DFT results

1. SnPb3Te4 in Pm-3m: HSE06 (remark: doubtful: it includes the strain energy of another functional's geometry) energy of mixing from PbTe and SnTe in the Fm-3m structure 5.695 meV/atom